DFT results

- rock-salt CaS in Fm-3m, at 4 GPa: GGA-PBEsol C44 33.86 GPa, ν_VRH 0.247, polycrystalline longitudinal elastic wave velocity v_l 7.048 km/s, polycrystalline transverse sound velocity 4.083 km/s, elastic Debye temperature θ_D 487.8 K
- CuSe in F-43m: r2SCAN meta-GGA net magnetization 0.00 μB per atom
- RbLi2AlF6 in Immm, orthorhombic: r2SCAN meta-GGA D_calc 3.12 g/cm³, cohesive energy E_c 4.72 eV/atom
- NaPd2Sb in Fm-3m, cubic: GGA-PBEsol D_calc 8.75 g/cm³, DOS(E_F) 0.44 per eV per atom
- CsMo3S3 in P6_3/m, hexagonal: GGA-PBE mean atomic volume 24.9 Å^3/atom
- TaRuRhAl in P4mm: GGA-PBEsol mean atomic volume 14.4 Å^3/atom
- Tl6GeO4(AsO4) in P3, trigonal: r2SCAN meta-GGA D_calc 7.52 g/cm³, formation energy ΔE_cp relative to the most competing phases 54 meV per atom, cohesive energy E_c 3.76 eV/atom, DOS(E_F) 0.30 per eV per atom
- CrCoRu2P2 in Pmn2_1, orthorhombic: DFT-LDA D_calc 9.09 g/cm³, DOS(E_F) 0.87 per eV per atom
- gamma-TiCu in P4/nmm: rev-vdW-DF2 calculated energy band gap 0.00 eV
- CrSO4 in C2/c: GGA-PBE mean atomic volume 13.4 Å^3/atom
- calcium titanate in R3c, rhombohedral: r2SCAN meta-GGA net magnetization 0.00 μB per atom
- silver bismuth sulfide in R-3m, rhombohedral: GGA-PBE hole eff. mass (directional harmonic avg.) 0.261 m_0